DFT results

hybrid DFT (HSE06) gives Ba₂NiPuO₆ in Fm-3m, cubic a calculated band-gap energy of 2.5 eV.
DFT (r2SCAN) predicts that LiFeBr₂I₂ in C2, monoclinic has a heat of formation of -1.0 eV/atom.
r²SCAN+rVV10 predicts that Ba₂SrTe₃ in P-3m1, trigonal has an average on-site force constant of Ba of 62 N/m, an average on-site force constant of Sr of 57 N/m and an average on-site force constant of Te of 58 N/m.
DFT (r2SCAN) gives ScCoSn in P4/nmm a Sc 3d PDOS per atom integrated over occupied states of 1.9, a barycentre of the filled part of the Sc 3d band referenced to the Fermi energy of -1.86 eV, a Co 3d PDOS per atom integrated over occupied states of 7.9, a barycentre of the filled part of the Co 3d band referenced to the Fermi energy of -2.17 eV, a Sn 5s PDOS per atom integrated over occupied states of 1.4 and a barycentre of the filled part of the Sn 5s band referenced to the Fermi energy of -7.88 eV.
r²SCAN+rVV10 gives K₂CaCl₆ in C2/m, monoclinic an avg. Bader charge (K) of 0.86 e, an avg. Bader charge (Ca) of 1.61 e and an avg. Bader charge (Cl) of -0.56 e.
PET-MAD-S 1.6 (machine-learned potential) gives AlSb in F-43m a mean phonon thermal conductivity κph at a temperature of 300 K of 47.67 W/m-K and an orientation-averaged phonon thermal conductivity at 300 K for isotopically pure material of 49.02 W/m-K. In the lab, it shows a thermal conductivity of 0.57 W/(cm K) (300 K, lattice part).
hybrid DFT (HSE06) gives hcp Ir in P63/mmc (+3.6% biaxial strain in the (11-20) plane, other dimensions held) a wavenumber of the lowest-lying optical phonon at the Brillouin zone centre (negative if imaginary) of 98.97 cm-1.
DFT (r2SCAN) gives K₃La(AsO₄)₂ in P2₁, monoclinic a principal EFG component Vzz at the La site of -9.88 ×10²¹ V/m², an asymmetry parameter η of the La EFG tensor of 0.32, a magnitude of CQ(La) of 49.2 MHz and a highest zero-field quadrupole resonance frequency of the La nuclei of 10.4 MHz.
DFT (r2SCAN) predicts that Fe₆WO₁₂ in R-3, rhombohedral has a shear modulus μ of 61 GPa and a Young's modulus of elasticity of 162 GPa.
DFT (r2SCAN) gives Y5AuGa2 in I4/mcm a worst-axis ρ0λ of 44.1 ×10⁻¹⁶ Ω m².
DFT (r2SCAN) predicts that RuNiCu3Al5 in P4mm (remark: doubtful) has a polycrystalline shear modulus in the Voigt-Reuss-Hill approximation of 86.24 GPa, a VRH-averaged elastic modulus E of 218.7 GPa, a stiffness matrix element C11 of 232.4 GPa, a stiffness matrix element C33 of 227.6 GPa, a Poisson's ratio (Voigt–Reuss–Hill average) of 0.268 and a polycrystalline longitudinal sound velocity of 6.570 km s⁻¹.
DFT (r2SCAN) predicts that PtAgZn₆ in P-6m2, hexagonal has an abs. cross section per particle volume (small sphere in water, 400–700 nm) of 19 μm²/μm³ and an abs. cross section per particle volume (small sphere in water, 700–1350 nm) of 1.6 μm²/μm³.
PET-OMat-S (machine-learned potential) gives MgHgSn2As4 in I-4 a polycrystalline transverse sound velocity of 1.980 km s⁻¹ and a Debye temperature ΘD from the average sound velocity of 213.6 K.
DFT (r2SCAN) gives Na₂Pt₃In in R-3m, rhombohedral a DOS(EF) (with SOC) of 0.41 per eV per atom.
BEEF-vdW predicts that M'-LuTaO4 in P2/c (+1% biaxial strain in the (100) plane) has an average electron effective mass of 2.16 m₀.
DFT (r2SCAN) gives AgIn2PS2 in I-4m2 (on the lattice of AgIn2AsS2) a calculated band-gap energy of 0.5 eV.